Simulation summary

Compound; Space group; Functional; Result
Ca₄S₃; #166; PET-OMat-S (machine-learned potential); "cell volume V (hexagonal axes) 551.1 Å³; number of atoms in the cell 21; volume per atom 26.24 Å³"
Ba₂Sc₂O₅; #123; GGA-PBEsol; cell volume V (9 atoms) 138.4 Å³
ordered In₀.₅Ga₀.₅P₀.₅Sb₀.₂₅As₀.₂₅; #6; LDA; "cell volume V 199.5 Å³; number of atoms in the cell 8; volume per atom 24.93 Å³"
Hg₂Ge₂P₃As; #5; HSE06; "cell volume V 367.3 Å³; number of formula units Z 2"
Al₄N₃As; #25; PET-MAD-S 1.6 (machine-learned potential); "cell volume V (8 atoms) 101.4 Å³; volume per atom 12.68 Å³"
TaW₂Ti; #44; GGA-PBEsol; "cell volume V 129.2 Å³; number of formula units Z 2; volume per atom 16.15 Å³"
Ga; #166; GGA-PBEsol; "cell volume V (hexagonal axes) 790.7 Å³; number of atoms in the cell 36; volume per atom 21.96 Å³"
RbBiGeS4; P21/c; HSE06; "cell volume V 815.4 Å³; number of formula units Z 4"
zinc-blende ZnS; F-43m; r²SCAN; "cell volume V 155.5 Å³; number of formula units Z 4"
Mg₃Au; #59; r²SCAN; "cell volume V (Z = 2) 150.9 Å³; volume per atom 18.86 Å³"
TbAuZn; #62; GGA-PBE; "cell volume V 249.6 Å³; number of formula units Z 4"
RbLaPt₄; #216; r2SCAN+rVV10; "cell volume V 475.4 Å³; number of formula units Z 4; volume per atom 19.81 Å³"
Ti2Rh; I4/mcm; revTPSS; cell volume V (12 atoms) 192.6 Å³
Zr₃Ti₃NiSb₂; #189; r²SCAN; "cell volume V 175.5 Å³; number of atoms in the cell 9"
WHf₄C₅; #160; GGA-PBEsol; "cell volume V (hexagonal axes) 442.7 Å³; number of formula units Z 3"
Ti3P; I-4; GGA-PBEsol; "cell volume V (Z = 8) 478.1 Å³; volume per atom 14.94 Å³"
SmRh₆Ge₄; #187; r²SCAN; cell volume V (Z = 1) 170.3 Å³
γ-Nb₄N₃; #139; GGA-PBEsol; "cell volume V 163.4 Å³; number of atoms in the cell 14; volume per atom 11.67 Å³"
Ba₂SrS₃; #164; GGA-PBEsol; cell volume V (6 atoms) 179.9 Å³
Pt₃Au; #221; EAM (force field); "cell volume V 62.02 Å³; number of atoms in the cell 4"
W; -; GGA-PBEsol; "cell volume V (2 atoms) 31.40 Å³; volume per atom 15.70 Å³"
TiSe; #62; PET-OMAD-S (machine-learned potential); "cell volume V 134.6 Å³; number of atoms in the cell 8; volume per atom 16.83 Å³"
Pb₅TeSe₄; #2; HSE06; "cell volume V 303.6 Å³; number of formula units Z 1; volume per atom 30.36 Å³"
wurtzite CdS; -; LDA; cell volume V (Z = 2) 96.88 Å³